DFT results

Formula & Symmetry & Case & Functional & net spin moment [Bohr magnetons per atom] \\
\hline
Ti$_{2}$Ag$_{3}$ & P4/nmm, No. 129 & - & revTPSS & 0.1 \\
CrZn$_{3}$Se$_{4}$ & P-43m, No. 215 & ferromagnetic (111) sheets with alternating magnetization & DFT (r2SCAN) & 0.0 \\
Sr$_{2}$EuNbO$_{6}$ & P2$_{1}$/c, No. 14 & - & DFT (r2SCAN) & 0.6 \\
BaW$_{3}$O$_{10}$ & P2$_{1}$/c, No. 14 & - & r²SCANh & 0.0 \\
CoNi$_{3}$GaGe$_{3}$ & R3, No. 146 & - & DFT (r2SCAN) & 0.0 \\
MnSb2H4F16 & P-1 & - & r²SCAN+U+rVV10 & 0.2 \\
VPd2 & Cmcm & - & DFT (PBEsol) & 0.2 \\
ThRh3 & Pm-3m & - & r²SCAN+rVV10 & 0.0 \\